[DFT-r2SCAN] Co3GeSi2 (P6/mmm): volume of the conventional unit cell = 75.48 Å³, number of formula units Z = 1
[r2SCAN+rVV10] C₄H₈Cl₂CuN₂O₄ (C2/c): unit-cell volume (Z = 4) = 868.6 Å³, volume per atom = 10.34 Å³